Calculated properties

[r2SCAN+rVV10] Ga₂SnO₃ (R3̄, no. 148): cell volume V (hexagonal axes) = 613.1 Å³, number of atoms in the cell = 36
[PET-MAD-S 1.6 (machine-learned potential)] Sc3Pd2In3 (P-62m): volume of the unit cell (Z = 1) = 161.9 Å³